{"formula": "Rb2CeO3", "sg": "C2/m", "xc": "DFT (r2SCAN)", "heat capacity at constant volume (50 K) [J/(mol K)]": 43.8, "heat capacity at constant volume (100 K) [J/(mol K)]": 82.2, "heat capacity at constant volume (200 K) [J/(mol K)]": 120.6, "heat capacity at constant volume (298 K) [J/(mol K)]": 134.4, "heat capacity at constant volume (600 K) [J/(mol K)]": 145.2, "heat capacity at constant volume (1000 K) [J/(mol K)]": 148.2}